La2O5PdPt in P2/m was studied in r²SCAN, where its volume of the conventional unit cell (18 atoms) equals 254.2 Å³ and its volume per atom equals 14.12 Å³.
Hf3HgN in Cmcm was studied in r²SCAN+rVV10, where its volume of the conventional unit cell (20 atoms) equals 344.0 Å³.
O24V8Y7 in Cm was studied in r²SCAN, where its volume of the conventional unit cell equals 874.4 Å³ and its number of formula units Z equals 2.
Within r²SCAN, InSn5 in Cmmm is found to have a volume of the conventional unit cell of 325.1 Å³ and a number of formula units Z of 2.
Within r²SCAN, SrNaN in I4mm is found to have a volume of the conventional unit cell of 103.8 Å³, a number of formula units Z of 2 and a volume per atom of 17.31 Å³.
Within r²SCAN+SOC, Sc2TiN3 in Immm is found to have a volume of the conventional unit cell of 127.5 Å³ and a number of formula units Z of 2.
GeTe in F-43m was studied in PBEsol, where its volume of the conventional unit cell equals 289.8 Å³ and its number of atoms in the cell equals 8.
Within HSE06, CdMg3O4 in R-3m is found to have a volume of the conventional unit cell (hexagonal axes) of 245.0 Å³ and a number of formula units Z of 3.
Within r²SCAN, HfO4Sn in I-4m2 is found to have a volume of the conventional unit cell of 166.6 Å³, a number of atoms in the cell of 12 and a volume per atom of 13.89 Å³.
Within r²SCAN, Bi2GaHf6 in P-62m is found to have a volume of the conventional unit cell of 197.5 Å³ and a number of atoms in the cell of 9.
Bi3S3SbTe3 in Pm was studied in HSE06+D3(BJ), where its volume of the conventional unit cell (Z = 1) equals 279.6 Å³ and its volume per atom equals 27.96 Å³.
HfO2 in P42/nmc was studied in PET-MAD-S 1.6+D3(BJ) (machine-learned potential), where its volume of the conventional unit cell (Z = 2) equals 66.14 Å³.
Within MACE-MPA-0 (machine-learned potential), GdHgPb in P63/mmc is found to have a volume of the conventional unit cell (Z = 2) of 164.3 Å³.
Within AM05, C3Nb2Ta4 in P31m is found to have a volume of the conventional unit cell (Z = 1) of 122.6 Å³ and a volume per atom of 13.63 Å³.
Al2AsGaP2 in I4mm was studied in PET-OMAD-S (machine-learned potential), where its volume of the conventional unit cell equals 202.0 Å³, its number of atoms in the cell equals 12 and its volume per atom equals 16.84 Å³.
I6K2MnSn in R-3 was studied in r²SCAN+U+rVV10, where its volume of the conventional unit cell (hexagonal axes) equals 1210 Å³ and its number of formula units Z equals 3.
TiTaC2 in R-3m was studied in SevenNet-l3i5 (machine-learned potential), where its volume of the conventional unit cell (hexagonal axes, 12 atoms) equals 128.9 Å³.
Within HSEsol, KNdGeS4 in P21 is found to have a volume of the conventional unit cell (14 atoms) of 362.2 Å³ and a volume per atom of 25.87 Å³.
Ge2Mn3SiTi3 in P-62m was studied in r²SCAN, where its volume of the conventional unit cell equals 133.6 Å³ and its number of atoms in the cell equals 9.
Within r²SCAN+rVV10, NaTa2In in P4/nmm is found to have a volume of the conventional unit cell (8 atoms) of 176.5 Å³.
AlLi3Rb2Se4 in C222 was studied in HSEsol, where its volume of the conventional unit cell (20 atoms) equals 485.4 Å³ and its volume per atom equals 24.27 Å³.
Cs2H6Si in Fm-3m was studied in HSE06, where its volume of the conventional unit cell equals 623.6 Å³ and its number of atoms in the cell equals 36.
LaO9V3 in P21/m was studied in r²SCAN, where its volume of the conventional unit cell equals 345.5 Å³ and its number of formula units Z equals 2.
Within r²SCAN+rVV10, AgGaSe4Si in Pc is found to have a volume of the conventional unit cell of 338.0 Å³, a number of atoms in the cell of 14 and a volume per atom of 24.14 Å³.
Within PBE+U, Pb2CoV2O8 in P21/m is found to have a volume of the conventional unit cell of 405.1 Å³ and a number of formula units Z of 2.
Cu2Te4VY in P2/m was studied in r²SCAN+D3(BJ)-ATM, where its volume of the conventional unit cell (Z = 1) equals 208.8 Å³ and its volume per atom equals 26.10 Å³.
Within PBE, SnSSe in I212121 is found to have a volume of the conventional unit cell of 392.6 Å³ and a number of formula units Z of 4.
Mn3O2Sb2Sr2 in I4/mmm was studied in r²SCAN, where its volume of the conventional unit cell equals 358.4 Å³ and its number of formula units Z equals 2.
CuIn3Sr in I4mm was studied in r²SCAN+SOC, where its volume of the conventional unit cell (10 atoms) equals 248.3 Å³.
Within optPBE-vdW, Ti3Mo2Pt in P4/mmm is found to have a volume of the conventional unit cell of 95.66 Å³ and a number of atoms in the cell of 6.
ordered Ga0.75In0.25N in P3m1 was studied in GFN1-xTB (tight binding), where its volume of the conventional unit cell (8 atoms) equals 111.4 Å³.
Si4CN3 in Cmmm was studied in r²SCAN, where its volume of the conventional unit cell equals 145.4 Å³ and its number of formula units Z equals 2.